Computed values

r2SCAN+rVV10 gives ZnMoTeO₆ in #18 an upper limit of the phonon spectrum of 982 1/cm, a highest LO phonon frequency at Γ of 982 1/cm, a mean phonon frequency of 358 1/cm, a Debye temperature from the mean lattice vibrational frequency of 686 K, a width of the widest forbidden frequency range between phonon bands of 102 1/cm and a zero-point energy (ZPE) of 66.5 meV per atom. r2SCAN predicts that PdSi₄P₄ in #1 (remark: may be too low, without LO-TO splitting) has an upper limit of the phonon spectrum of 507 1/cm. r2SCAN+U predicts that Li4FeSbO6 in C2 has an upper limit of the phonon spectrum of 693 1/cm, a highest LO phonon frequency at Γ of 693 1/cm, a mean phonon frequency of 368 1/cm, a Debye temperature from the mean lattice vibrational frequency of 705 K, a width of the widest forbidden frequency range between phonon bands of 0 1/cm and a zero-point energy (ZPE) of 68.4 meV per atom. r2SCAN predicts that the gadolinium molybdenum nitride GdMoN₃ in #15 has an upper limit of the phonon spectrum of 997 1/cm, a highest LO phonon frequency at Γ of 994 1/cm, a mean phonon frequency of 379 1/cm, a Debye temperature from the mean lattice vibrational frequency of 728 K, a width of the widest forbidden frequency range between phonon bands of 158 1/cm and a zero-point energy (ZPE) of 70.5 meV per atom. r2SCAN predicts that the magnesium indium nitride Mg₄In₂N in #141 has an upper limit of the phonon spectrum of 527 1/cm, a mean phonon frequency of 215 1/cm, a Debye temperature from the mean lattice vibrational frequency of 412 K, a width of the widest forbidden frequency range between phonon bands of 73 1/cm, a zero-point energy (ZPE) of 39.9 meV per atom and a cv at 298 K of 0.460 J g⁻¹ K⁻¹. r2SCAN gives Ce2RhIn8 in P4/mmm an upper limit of the phonon spectrum of 181 1/cm, a mean phonon frequency of 106 1/cm, a Debye temperature from the mean lattice vibrational frequency of 203 K, a width of the widest forbidden frequency range between phonon bands of 0 1/cm, a zero-point energy (ZPE) of 19.7 meV per atom and a cv at 298 K of 0.206 J g⁻¹ K⁻¹. r2SCAN predicts that the Ti-Cu-Sn compound TiCuSn in #186 has an upper limit of the phonon spectrum of 256 1/cm, a mean phonon frequency of 160 1/cm, a Debye temperature from the mean lattice vibrational frequency of 307 K, a width of the widest forbidden frequency range between phonon bands of 0 1/cm, a zero-point energy (ZPE) of 29.8 meV per atom and a cv at 298 K of 0.307 J g⁻¹ K⁻¹. r2SCAN gives BiAsO₃ in #14 an upper limit of the phonon spectrum of 790 1/cm, a highest LO phonon frequency at Γ of 790 1/cm, a mean phonon frequency of 303 1/cm, a Debye temperature from the mean lattice vibrational frequency of 581 K, a width of the widest forbidden frequency range between phonon bands of 58 1/cm and a zero-point energy (ZPE) of 56.3 meV per atom. r2SCAN+U predicts that dorallcharite (TlFe₃(SO₄)₂(OH)₆) has an upper limit of the phonon spectrum of 3641 1/cm, a highest LO phonon frequency at Γ of 3641 1/cm, a mean phonon frequency of 717 1/cm, a Debye temperature from the mean lattice vibrational frequency of 1376 K, a width of the widest forbidden frequency range between phonon bands of 2368 1/cm and a zero-point energy (ZPE) of 133.4 meV per atom. r2SCAN+rVV10 predicts that La₄N₂Te₃ in #62 has an upper limit of the phonon spectrum of 555 1/cm, a mean phonon frequency of 173 1/cm, a Debye temperature from the mean lattice vibrational frequency of 331 K, a width of the widest forbidden frequency range between phonon bands of 90 1/cm, a zero-point energy (ZPE) of 32.1 meV per atom and a cv at 298 K of 0.214 J g⁻¹ K⁻¹. r2SCAN gives Y2Cu2O5 in Pnma an upper limit of the phonon spectrum of 722 1/cm, a mean phonon frequency of 316 1/cm, a Debye temperature from the mean lattice vibrational frequency of 607 K, a width of the widest forbidden frequency range between phonon bands of 84 1/cm, a zero-point energy (ZPE) of 58.8 meV per atom and a cv at 298 K of 0.470 J g⁻¹ K⁻¹. r2SCAN+U predicts that the manganese chromium tin oxide MnCrSnO₆ in #102 has an upper limit of the phonon spectrum of 793 1/cm, a mean phonon frequency of 410 1/cm, a Debye temperature from the mean lattice vibrational frequency of 787 K, a width of the widest forbidden frequency range between phonon bands of 8 1/cm, a zero-point energy (ZPE) of 76.3 meV per atom and a cv at 298 K of 0.500 J g⁻¹ K⁻¹. r2SCAN gives NdBi₂O₄I in #123 an upper limit of the phonon spectrum of 537 1/cm, a mean phonon frequency of 238 1/cm, a Debye temperature from the mean lattice vibrational frequency of 456 K, a width of the widest forbidden frequency range between phonon bands of 7 1/cm, a zero-point energy (ZPE) of 44.2 meV per atom and a cv at 298 K of 0.230 J g⁻¹ K⁻¹. r2SCAN+U gives barium nickel fluoride in #36 an upper limit of the phonon spectrum of 522 1/cm, a highest LO phonon frequency at Γ of 522 1/cm, a mean phonon frequency of 233 1/cm, a Debye temperature from the mean lattice vibrational frequency of 446 K, a width of the widest forbidden frequency range between phonon bands of 0 1/cm and a zero-point energy (ZPE) of 43.3 meV per atom. r2SCAN+rVV10 predicts that C16H12FeN6S4 in P21/c has an upper limit of the phonon spectrum of 3294 1/cm, a mean phonon frequency of 980 1/cm, a Debye temperature from the mean lattice vibrational frequency of 1880 K, a width of the widest forbidden frequency range between phonon bands of 1001 1/cm, a zero-point energy (ZPE) of 182.2 meV per atom and a cv at 298 K of 0.940 J g⁻¹ K⁻¹. r2SCAN predicts that the gadolinium titanium oxide Gd₂Ti₄O₁₁ in #15 has an upper limit of the phonon spectrum of 839 1/cm, a highest LO phonon frequency at Γ of 831 1/cm, a mean phonon frequency of 373 1/cm, a Debye temperature from the mean lattice vibrational frequency of 716 K, a width of the widest forbidden frequency range between phonon bands of 0 1/cm and a zero-point energy (ZPE) of 69.4 meV per atom.